Calculated properties

tetragonal BaNiPF in P4/nmm, tetragonal by MACE-MPA-0 (machine-learned potential) (remark: doubtful: it relaxed to a cell whose proportions differ from the given one's by over 8%) → cell volume 155.2 Å³, number of formula units Z 2, volume per atom 19.40 Å³
Cs2Th2SnTe6 in C2/m by r2SCAN+rVV10 → cell volume 975.7 Å³, number of formula units Z 2
fluorite-type chromium dihydride by MACE-MPA-0 (machine-learned potential) (remark: not the ground state) → cell volume (12 atoms) 69.23 Å³
monoclinic Ba2C2Te in C2/m, monoclinic by WC → cell volume 300.9 Å³, number of atoms in the cell 10, volume per atom 30.09 Å³
trigonal La2YScO6 in P3m1, trigonal by r2SCAN → cell volume (10 atoms) 143.0 Å³
hexagonal ScHSe in P63/mmc, hexagonal by PBE → cell volume (6 atoms) 84.78 Å³
LuOs2Ge2 in I4/mmm by r2SCAN → cell volume 173.9 Å³, number of atoms in the cell 10
trigonal Dy2Sc3S6 in P-31c, trigonal by r2SCAN → cell volume 468.6 Å³, number of formula units Z 2
tetragonal Ba2AgCu in P4/mmm, tetragonal by r2SCAN+D3(BJ) → cell volume 125.8 Å³, number of atoms in the cell 4
monoclinic Si2OS3 in P2/c, monoclinic by r2SCAN+rVV10 → cell volume 270.0 Å³, number of atoms in the cell 12, volume per atom 22.50 Å³
rhombohedral ScIn2GaO6 in R3, rhombohedral by vdW-DF → cell volume (hexagonal axes, Z = 3) 379.8 Å³
hexagonal Sc3Pd2Zn3 in P-62m, hexagonal by r2SCAN+SOC → cell volume 143.8 Å³, number of formula units Z 1
Co5Ga4Al in P4/mmm by r2SCAN+rVV10 → cell volume (10 atoms) 113.5 Å³
orthorhombic Nb3Rh2Ir3 in Pmmm, orthorhombic by r2SCAN → cell volume (Z = 1) 122.2 Å³, volume per atom 15.27 Å³
hexagonal HfRhGe in P-62m, hexagonal by r2SCAN → cell volume (9 atoms) 146.7 Å³, volume per atom 16.30 Å³
CaCu5-type SrPt5 by HSE12 → cell volume (Z = 1) 111.0 Å³